Compound & Symmetry & System & lab value & Theory & Remark & Result \\
\hline
monoclinic CrGeSe4 & No. 12 & - & - & r²SCAN+rVV10 & - & chromium 3d density of states at the Fermi energy per eV per chromium atom 0.33; germanium 4s density of states at the Fermi energy per eV per germanium atom 0.008; germanium 4p density of states at the Fermi energy per eV per germanium atom 0.055; selenium 4p density of states at the Fermi energy per eV per selenium atom 0.53 \\
tetragonal Cu2O4RaSr & No. 123 & - & - & r2SCAN meta-GGA & - & mean atomic volume 14.6 Å3/atom \\
2H-BaNiO3 & No. 194 & - & - & r²SCAN+U & - & heat of formation -1.88 eV atom⁻¹ \\
monoclinic AuF4Li & No. 15 & native fluorine interstitial & - & r²SCAN with HSE06 band edges & - & (0/−1) level relative to the valence band maximum 2.34 eV; (0/−1) level's depth below the conduction band minimum 2.00 eV \\
gamma-Bi2MoO6 & - & (100) face, terminated by O over a half-occupied layer of O, Mo, 2 Bi, a half-occupied layer of O and 3 O, from the bulk band edges & - & HSE06 hybrid DFT & - & E_vac − E_CBM 3.60 eV \\
paraelectric LiNbO3 & R-3c & - & LiNbO3 (R3c): smallest direct gap = 4.3 eV (single crystal, 298 K, direct transition), band gap = 4.0 eV (approximate) & GW (G0W0 from r²SCAN) & - & computed E_g^dir 4.17 eV; quasiparticle renormalization factor Z at the VBM 0.73; spectral weight of the quasiparticle peak at the CBM 0.78; computed band gap in the presence of spin-orbit coupling 4.03 eV; computed minimum direct band gap with spin-orbit coupling 4.14 eV \\
Cu2GeTe1.467S1.533 & No. 44 & disordered solid solution & - & r²SCAN+rVV10 & - & average Cu–Te nearest-neighbor distance 2.55 Å; average Cu–S nearest-neighbor distance 2.30 Å; average Ge–Te nearest-neighbor distance 2.62 Å; average Ge–S nearest-neighbor distance 2.33 Å \\
cubic perovskite O3PbV & - & - & - & r²SCAN+U & - & real part of the relative permittivity at 633 nm 7.4; absorptive part ε_2 of the complex permittivity for 633 nm light 1.6 \\
Ba2InTaO6 & Fm-3m & - & - & r2SCAN meta-GGA & - & total magnetic moment per atom 0.00 μ_B/atom \\
Rb2EuCl4 & I4/mmm & - & - & r²SCAN+rVV10 & - & electron DOS mass m_de 0.31 m_0; conduction-band effective DOS at 300 K 4.3e+18 cm^-3; spacing of the two lowest conduction bands in the spin channel of the CBM 0.15 eV; energy separation to the opposite-spin conduction band minimum 0.06 eV; hole eff. mass 20 m_0; valence-band density-of-states effective mass 18 m_0 \\
a-Zr0.3333O0.6667 & - & zirconium-site molybdenum, averaged over sites & - & HSE06 hybrid DFT & this method missed its lab check; a learned potential made the glass & vertical charge transition level above the VBM, charge +2 to +1 3.50 eV; E_C − E_t, vertical transition +2 → +1 1.71 eV; vertical charge transition level above the VBM, charge +1 to +2 1.19 eV; E_C − E_t, vertical transition +1 → +2 4.02 eV; vertical charge transition level above the VBM, charge +1 to 0 4.17 eV; E_C − E_t, vertical transition +1 → 0 1.04 eV \\
tetragonal Cu4OS3 & No. 121 & pressurized to 2.5 GPa & - & MS1 & - & density of electronic states g(E) within roughly 0.2 eV on either side of the Fermi level 0.419 states/eV per atom \\
tetragonal Ce2MgSi2 & No. 127 & - & - & r2SCAN meta-GGA & - & μ_0M_s 0.095 T; electron spin polarisation at ε_F 16 % \\
MgCdTe2 & Pmn21 & (110) surface, ending in MgCdTe2 over MgCdTe2 & - & r²SCAN+rVV10 & - & surface energy σ 0.38 J/m^2 \\
tetragonal InN4PZn2 & No. 82 & - & - & r²SCAN+rVV10 & - & bulk modulus K 183 GPa \\
Zn0.3125Cd0.6875Se/Zn0.25Cd0.4375Mg0.3125S0.375Se0.625 on InP(001) & - & - & - & HSE06 + SOC & - & conduction band offset E_c(Zn0.25Cd0.4375Mg0.3125S0.375Se0.625) − E_c(Zn0.3125Cd0.6875Se) 0.353 eV; valence band offset E_v(Zn0.3125Cd0.6875Se) − E_v(Zn0.25Cd0.4375Mg0.3125S0.375Se0.625) 0.445 eV; computed bandgap of Zn0.3125Cd0.6875Se 1.56 eV; computed bandgap of Zn0.25Cd0.4375Mg0.3125S0.375Se0.625 2.35 eV \\